When spinel MgTi2O4 is calculated with r²SCAN (remark: doubtful), the unit cell volume (Z = 8) is 610.2 Å³.
When V6MoSi (space group Pm-3) is calculated with PET-OMAD-S (machine-learned potential), the unit cell volume is 105.4 Å³ and the number of formula units Z is 1.
We ran r²SCAN on Al2WO6 (space group P-31m) and found that its unit cell volume (9 atoms) is 83.69 Å³.
When In7AlP3Sb5 (space group P3m1) is calculated with GGA-PBEsol, the cell volume is 480.7 Å³, the number of formula units Z is 1 and the volume per atom is 30.04 Å³.
We ran r²SCAN+D3(BJ) on Au4Ga4SSe7 (space group P3m1) and found that its volume of the conventional unit cell is 409.1 Å³ and its number of atoms in the cell is 16.
When Hf2ZrGeO8 (space group Pmm2) is calculated with SevenNet-0 (machine-learned potential), the volume of the conventional unit cell is 134.3 Å³, the number of formula units Z is 1 and the volume per atom is 11.19 Å³.
When Cu2CoSiSe4 (space group Pmn21) is calculated with GGA-PBEsol (remark: not the ground state), the volume of the conventional unit cell is 321.5 Å³ and the number of atoms in the cell is 16.
We ran DFT-LDA on InCu2Ga3O6 (space group C2/m) and found that its cell volume V is 273.7 Å³ and its number of formula units Z is 2.
When Ga2In2PAs3 (space group Pmm2) is calculated with r²SCAN, the conventional cell volume is 198.7 Å³ and the number of formula units Z is 1.
When Nb2Al3 (space group C2/m) is calculated with GGA-PBEsol, the volume of the conventional unit cell is 163.5 Å³ and the number of atoms in the cell is 10.
When TiBiFe2O6 (space group R3) is calculated with PET-OMat-S (machine-learned potential), the cell volume (hexagonal axes) is 364.5 Å³ and the number of formula units Z is 3.
When AgGaI2Br2 (space group P1) is calculated with r²SCAN+rVV10, the cell volume is 209.3 Å³, the number of atoms in the cell is 6 and the volume per atom is 34.89 Å³.
When RbZr2Sb3O12 (space group R-3c) is calculated with r²SCAN, the cell volume V (hexagonal axes, 108 atoms) is 2025 Å³.
When WI4Br2 (space group C2/m) is calculated with HSE06+D3, the unit cell volume (Z = 2) is 449.5 Å³.
When GaO (space group Immm) is calculated with r²SCAN, the volume of the unit cell is 107.7 Å³, the number of atoms in the cell is 8 and the volume per atom is 13.47 Å³.
When Na2Mg4TiF14 (space group C2/m) is calculated with r²SCAN, the cell volume V (84 atoms) is 1002 Å³.
When FeCo3Al4 (space group Im-3m) is calculated with r²SCAN, the unit cell volume (16 atoms) is 180.6 Å³ and the volume per atom is 11.29 Å³.
We ran GGA-PBE on Tl3NbSe4 (space group I-43m) and found that its volume of the conventional unit cell (Z = 2) is 520.1 Å³ and its volume per atom is 32.50 Å³.
We ran GGA-PBEsol on CsInW2O8 (space group P-3m1) and found that its unit cell volume is 243.2 Å³ and its number of formula units Z is 1.
We ran r²SCAN on Zr3Ni (space group Pm-3n) and found that its volume of the unit cell is 155.9 Å³ and its number of atoms in the cell is 8.
We ran GGA-PBEsol on Sc2Cr3Ge4 (space group Pnma) and found that its unit cell volume (Z = 4) is 526.3 Å³ and its volume per atom is 14.62 Å³.
When TlBrO3 (space group R3m) is calculated with rev-vdW-DF2, the cell volume V (hexagonal axes) is 265.2 Å³ and the number of atoms in the cell is 15.
When CuSi2 (space group I4/mcm) is calculated with PET-OMat-S (machine-learned potential), the unit-cell volume is 168.4 Å³ and the number of atoms in the cell is 12.
We ran r²SCAN+rVV10 on Li5Ga2C12 (space group P-3m1) and found that its unit cell volume (38 atoms) is 392.9 Å³.